With DFT-PBEsol, we obtain for CdRuAs2 (R3m, #160) a unit cell volume (hexagonal axes, Z = 3) of 276.4 Å³. Calculations on NaCu3HfSe4 (P-43m, #215) with DFT-HSE06 yield a cell volume V of 218.1 Å³, a number of atoms in the cell of 9 and a volume per atom of 24.23 Å³. Calculations on Y4MgZnS8 (F-43m, #216) with PET-OMat-S+D3(BJ) (machine-learned potential) yield a cell volume V (56 atoms) of 1320 Å³. With PBE+D3(BJ), we obtain for B3PN2 (Imm2, #44) a unit cell volume of 92.10 Å³ and a number of atoms in the cell of 12. With DFT-HSE06, we obtain for SrCaAl (P4/nmm, #129) a unit-cell volume (Z = 2) of 217.7 Å³ and a volume per atom of 36.29 Å³. Calculations on SnGe5C2 (P3m1, #156) with rev-vdW-DF2 yield a unit cell volume (16 atoms) of 294.1 Å³. Calculations on Y3Ni2MnAl3 (P-62m, #189) with SevenNet-0 (machine-learned potential) yield a unit cell volume (Z = 1) of 165.3 Å³. Calculations on Sr2CrNpO6 (I4/m) with r2SCAN+U yield a unit cell volume (20 atoms) of 268.0 Å³ and a volume per atom of 13.40 Å³. Calculations on Cr4Te3Se5 (R3, #146) with DFT-r2SCAN yield a cell volume (hexagonal axes) of 768.8 Å³ and a number of atoms in the cell of 36. With HISS, we obtain for HgIn4Sb4S (R3m) a unit cell volume (hexagonal axes) of 982.6 Å³, a number of formula units Z of 3 and a volume per atom of 32.75 Å³. Calculations on L12 NiAu3 (Pm-3m, #221) with SevenNet-l3i5 (machine-learned potential) yield a unit-cell volume of 65.63 Å³ and a number of atoms in the cell of 4. With r2SCAN+rVV10, we obtain for C10H8ClCuN2S (P-1, #2) a unit-cell volume of 498.2 Å³ and a number of atoms in the cell of 46. Calculations on CsCl-type NdCd with DFT-HSE06 (remark: doubtful: the run may have ended in a false, metastable or unconverged electronic or spin state) yield a conventional cell volume (2 atoms) of 64.36 Å³. With PET-MAD-S 1.6 (machine-learned potential), we obtain for Hf8ZrTi3N4 (C2/m, #12) a conventional cell volume of 527.9 Å³, a number of formula units Z of 2 and a volume per atom of 16.50 Å³. Calculations on KAcCl4 (P4/mmm) with MACE-MPA-0 (machine-learned potential) yield a volume of the unit cell (6 atoms) of 190.0 Å³ and a volume per atom of 31.67 Å³. With DFT-r2SCAN, we obtain for Na8Be6Si41 (Pmm2, #25) a volume of the conventional unit cell of 1053 Å³ and a number of formula units Z of 1. With DFT-r2SCAN, we obtain for BiGaO3 (Cm) a conventional cell volume (Z = 2) of 130.2 Å³ and a volume per atom of 13.02 Å³. With HSEsol+SOC, we obtain for RhPtCu2Al2 (Fmm2, #42) a unit cell volume (24 atoms) of 334.4 Å³ and a volume per atom of 13.93 Å³. With DFT-r2SCAN, we obtain for NaCa3Si8 (R-3m, #166) a unit-cell volume (hexagonal axes) of 805.7 Å³ and a number of formula units Z of 3. With PET-MAD-S 1.6 (machine-learned potential), we obtain for TlNa2Bi (Pmmn, #59) a cell volume V of 226.5 Å³, a number of atoms in the cell of 8 and a volume per atom of 28.31 Å³. With DFT-PBE, we obtain for HfZr3O8 (P-4m2, #115) a volume of the unit cell of 136.9 Å³ and a number of formula units Z of 1. Calculations on CoNbO4 (Cmmm, #65) with PET-OMat-S (machine-learned potential) yield a volume of the unit cell of 127.9 Å³, a number of formula units Z of 2 and a volume per atom of 10.66 Å³. With DFT-r2SCAN, we obtain for Li2Nb3O3 (Cm) a cell volume V (Z = 4) of 353.9 Å³. Calculations on La2ONBr (C2/m, #12) with DFT-r2SCAN yield a cell volume V (20 atoms) of 461.2 Å³ and a volume per atom of 23.06 Å³. With PET-OMat-S (machine-learned potential), we obtain for Ag2InGaTe4 (Aem2, #39) a unit-cell volume (32 atoms) of 1076 Å³. With r2SCAN+rVV10, we obtain for CrCl3 (C2/m) a cell volume (Z = 4) of 354.9 Å³. Calculations on PdHg (Pnma, #62) with DFT-r2SCAN yield a cell volume V of 147.0 Å³, a number of formula units Z of 4 and a volume per atom of 18.38 Å³. With DFT-PBEsol, we obtain for Y3TaO7 (Cmcm, #63) a unit-cell volume of 570.9 Å³ and a number of atoms in the cell of 44. Calculations on Ti3VIr (Pm-3m, #221) with DFT-r2SCAN yield a unit cell volume of 241.6 Å³ and a number of formula units Z of 3. Calculations on Li2HgSiTe4 (I-4, #82) with DFT-HSE06 yield a volume of the conventional unit cell (Z = 2) of 494.9 Å³ and a volume per atom of 30.93 Å³. With DFT-r2SCAN, we obtain for LuSeCl (F-43m, #216) a unit cell volume of 294.7 Å³, a number of formula units Z of 4 and a volume per atom of 24.55 Å³. With r2SCAN+rVV10, we obtain for PbO (Ibam) a conventional cell volume of 309.4 Å³ and a number of formula units Z of 8.